Calculated properties

crystal & space group & functional & remark & result \\
\hline
CdTe (110)/SrTiO₃ (110) interface & - & r2SCAN+rVV10 with HSE06 band edges & - & valence offset (film less substrate) 2.20 eV; conduction offset (film less substrate) 0.15 eV \\
ordered ZnS₀.₂₅Se₀.₅Te₀.₂₅ & I-42m & DFT-HSE06 & - & calculated smallest direct gap 2.411 eV \\
Ir5 Nb4 Ti1 & P4/mmm & DFT-r2SCAN & - & nearest neighbours (Ti–Ir) 2.63 Å; nearest neighbours (Nb–Ir) 2.80 Å \\
Co₂Si (101)/ZrSe₃ (001) & - & r2SCAN+rVV10 & this method failed a lab check: work of separation & work of separation 1.65 J/m² \\
vanthoffite Na₆Mg(SO₄)₄ & - & DFT-r2SCAN & - & mean phonon frequency (Na) 180 cm-1; mean phonon frequency (Mg) 308 cm-1; mean phonon frequency (S) 690 cm-1; mean phonon frequency (O) 506 cm-1 \\
Ir1 Pt1 Sn2 & Pmma & DFT-r2SCAN & - & elastic constant (C44) 29.9 GPa; elastic constant (C55) 81.3 GPa; elastic constant (C66) 86.1 GPa \\
Ba1 Ir1 O6 Tl2 & Pmn2₁ & DFT-r2SCAN & - & site moments (Ir) 0.56 μB \\
La2 Si4 Zr3 & P2₁/c & DFT-r2SCAN & metallic, and in good metals electrons carry most of the heat & bulk over shear modulus 1.60; longitudinal sound speed 5.75 km/s; transverse sound speed 3.36 km/s; mean sound speed 3.73 km/s; Debye temperature 397 K; minimum lattice thermal conductivity 0.89 W/(m K) \\